Computed values

[HSE] a-Ge38As10Si10Se42 (remark: a learned potential made the glass): calculated band gap excluding tail states = 1.873 eV